Calculations on Nb (space group Pm-3n) with PBEsol yield a volume of the unit cell of 143.7 Å³ and a number of atoms in the cell of 8.
Calculations on PtLuCd2 (space group Cmcm) with r²SCAN+SOC yield a cell volume V of 337.1 Å³ and a number of formula units Z of 4.
Calculations on CdCaGe2As4 (space group P1) with PBEsol yield a volume of the unit cell of 582.2 Å³ and a number of formula units Z of 3.
Calculations on Sn2PbY (space group P4/mmm) with r2SCAN yield a volume of the unit cell of 107.8 Å³ and a number of formula units Z of 1.
With MACE-MPA-0 (machine-learned potential), we obtain for YLaO4 (space group P1) a cell volume V of 174.8 Å³ and a number of atoms in the cell of 12.
Calculations on BNbO4 (space group F-43m) with MS0 yield a unit cell volume of 434.9 Å³ and a number of atoms in the cell of 24.
Calculations on AgNa2AsS4 (space group I-4) with PBEsol yield a volume of the conventional unit cell of 362.4 Å³ and a number of atoms in the cell of 16.
With PET-OMat-S (machine-learned potential), we obtain for OsMoTa2 (space group Fm-3m) a unit-cell volume (Z = 4) of 263.2 Å³.
Calculations on ordered Ta0.5Nb1.5Se3 (space group Pm) with PBEsol yield a conventional cell volume of 194.7 Å³ and a number of atoms in the cell of 10.
With r²SCAN+rVV10, we obtain for Rh4TiSc3AsTe3 (space group I222) a cell volume (Z = 2) of 467.3 Å³.
Calculations on MoWS4 (space group P-6m2) with LDA yield a conventional cell volume of 102.8 Å³ and a number of formula units Z of 1.
With r2SCAN, we obtain for AgIr2Ca8 (space group Cm) a volume of the conventional unit cell of 656.5 Å³ and a number of formula units Z of 2.
Calculations on ZnPdY2O6 (space group R-3) with r2SCAN yield a cell volume V (hexagonal axes) of 348.9 Å³ and a number of atoms in the cell of 30.
Calculations on BaTe2O5 (space group P21/c) with r2SCAN yield a volume of the unit cell of 571.8 Å³ and a number of atoms in the cell of 32.
Calculations on AgScS2 (space group R3m) with PET-OMat-S (machine-learned potential) yield a unit cell volume (hexagonal axes, 12 atoms) of 253.5 Å³.
Calculations on CuAu7 (space group Fmmm) with r2SCAN yield a unit cell volume (32 atoms) of 540.3 Å³ and a volume per atom of 16.88 Å³.
Calculations on Cu7Cr (space group Fm-3m) with MACE-MPA-0 (machine-learned potential) yield a cell volume V of 398.8 Å³ and a number of atoms in the cell of 32.
Calculations on Pt3RbCsS4 (space group Fmm2) with r2SCAN yield a cell volume (Z = 4) of 954.8 Å³.
With r2SCAN, we obtain for Mn4MoSc (space group F-43m) a unit cell volume of 361.4 Å³ and a number of formula units Z of 4.
With r²SCAN+rVV10, we obtain for RbSbS2 (space group C2/c) a unit cell volume (Z = 4) of 505.6 Å³.
With LDA, we obtain for BeSe (space group P42/mnm) a volume of the unit cell (8 atoms) of 138.4 Å³.
Calculations on ZnMg3Cd2Te6 (space group P1) with PBEsol yield a volume of the conventional unit cell (Z = 1) of 391.7 Å³.
Calculations on GaCuTe2 (space group I41/amd) with PBEsol yield a unit cell volume (Z = 4) of 349.9 Å³.
Calculations on In3AlCd2Y6 (space group I4mm) with r²SCAN+SOC yield a unit-cell volume of 620.0 Å³, a number of atoms in the cell of 24 and a volume per atom of 25.84 Å³.